First-principles data

We ran SevenNet-0 (machine-learned potential) on PbSn2ZnTe4 (Pmm2) and found that its volume of the conventional unit cell (8 atoms) is 253.5 Å³ and its volume per atom is 31.68 Å³.